Calculated properties

Mo5NbW2 in I4/mmm, #139
functional: PET-OMAD-S (machine-learned potential)
cell volume (Z = 2): 250.5 Å³

DyRe2 in P63/mmc, #194
functional: r²SCAN
cell volume: 221.5 Å³
number of formula units Z: 4

GaIn7Se7Te in P3m1, #156
functional: vdW-DF-C09
unit cell volume (16 atoms): 466.6 Å³

rock-salt PbSe in Fm-3m
functional: PET-MAD-S 1.6 (machine-learned potential)
volume of the conventional unit cell: 236.8 Å³
number of atoms in the cell: 8
volume per atom: 29.60 Å³

Ag2F5 in C2/c, #15
functional: SevenNet-0 (machine-learned potential)
conventional cell volume (Z = 4): 446.0 Å³

CCl2F2 in Fdd2
functional: r²SCAN+D3(BJ)
conventional cell volume (40 atoms): 781.3 Å³

AuGa2Sc3 in P4/mmm, #123
functional: r²SCAN
unit cell volume (6 atoms): 114.0 Å³

OsV5 in Cmmm, #65
functional: HSE03+SOC
unit cell volume: 156.7 Å³
number of formula units Z: 2

AlNi2 in P-3m1, #164
functional: SevenNet-0 (machine-learned potential)
unit-cell volume: 69.33 Å³
number of formula units Z: 2

Be3O4Zn in I-42m, #121
functional: r²SCAN
cell volume V (16 atoms): 126.7 Å³
volume per atom: 7.920 Å³

MgTe in P63mc, #186
functional: PET-OMat-S (machine-learned potential)
volume of the unit cell (Z = 4): 276.2 Å³

Bi2InS4Cl in C2/m
functional: PET-OMAD-S (machine-learned potential)
cell volume (Z = 2): 362.5 Å³

SSe2TeW2 in P3m1, #156
functional: rev-vdW-DF2
cell volume: 126.6 Å³
number of atoms in the cell: 6
volume per atom: 21.09 Å³

Se in P3121, #152
functional: PET-MAD-S 1.6+D3(BJ) (machine-learned potential)
remark: doubtful: it relaxed to a cell whose proportions differ from the given one's by over 8%
cell volume (3 atoms): 82.77 Å³

HfP2Ta in P63/mmc, #194
functional: r²SCAN
conventional cell volume (8 atoms): 134.9 Å³
volume per atom: 16.86 Å³

CdMg2S4Zn in Cm, #8
functional: DFT-LDA
cell volume: 350.2 Å³
number of formula units Z: 2